DFT results

Task: estimate the MACE-MPA-0 (machine-learned potential) result for monoclinic KLiPdO2 (C2/m, no. 12).
Answer: volume of the conventional unit cell (Z = 4) 339.3 Å³

Q: What does HSE give for RbNaGeF6 (P312)?
A: The volume of the conventional unit cell is 159.5 Å³ and the number of atoms in the cell is 9.

Q: What does PET-OMat-S+D3(BJ) (machine-learned potential) give for rhombohedral Hg2SeTe (R3m, no. 160)?
A: The volume of the conventional unit cell (hexagonal axes) is 388.2 Å³, the number of formula units Z is 3 and the volume per atom is 32.35 Å³.

Task: estimate the DFT-LDA result for orthorhombic GaAl2Sb3 (Immm, no. 71).
Answer: volume of the conventional unit cell (Z = 2) 266.7 Å³

Task: estimate the vdW-DF3-opt2 result for NbSe3 (P21/m).
Answer: volume of the conventional unit cell 515.3 Å³ and number of atoms in the cell 24

Task: estimate the HSE result for orthorhombic Ag2MgI4 (Cmmm, no. 65).
Answer: volume of the conventional unit cell 458.0 Å³ and number of formula units Z 2

Q: What does PET-OMat-S (machine-learned potential) give for trigonal In2GaN3 (P3m1, no. 156)?
A: The volume of the conventional unit cell is 87.89 Å³ and the number of atoms in the cell is 6.

Q: What does rev-vdW-DF2 give for rhombohedral Ge3As2Te6 (R3m, no. 160)?
A: The volume of the conventional unit cell (hexagonal axes, Z = 3) is 917.7 Å³.

Q: What does rVV10 give for monoclinic Ti3Se2S4 (C2/m, no. 12)?
A: The volume of the conventional unit cell is 370.9 Å³, the number of atoms in the cell is 18 and the volume per atom is 20.60 Å³.

Q: What does PET-MAD-S 1.6 (machine-learned potential) give for ZnTaF6 (Immm)?
A: The volume of the conventional unit cell is 255.5 Å³ and the number of formula units Z is 2.

Q: What does r2SCAN+rVV10 give for tetragonal K2MgP (P4/nmm, no. 129)?
A: The volume of the conventional unit cell is 280.3 Å³ and the number of formula units Z is 2.

Task: estimate the PET-OMat-S (machine-learned potential) result for cubic Ce3Al (Pm-3m, no. 221).
Answer: volume of the conventional unit cell 103.4 Å³, number of atoms in the cell 4 and volume per atom 25.86 Å³

Q: What does GGA-PBEsol give for hexagonal Ti2Se (P63/mmc, no. 194)?
A: The volume of the conventional unit cell (Z = 2) is 101.7 Å³.

Task: estimate the r2SCAN+U+rVV10 result for vivianite (Fe3(PO4)2·8H2O).
Answer: volume of the conventional unit cell 596.4 Å³ and number of atoms in the cell 74

Task: estimate the r²SCAN result for orthorhombic potassium pentafluoroantimonate(III) (Cmcm, no. 63).
Answer: volume of the conventional unit cell 541.4 Å³ and number of atoms in the cell 32

Task: estimate the GGA-PBEsol result for trigonal TiSi3C4 (P3m1, no. 156).
Answer: volume of the conventional unit cell 87.66 Å³, number of atoms in the cell 8 and volume per atom 10.96 Å³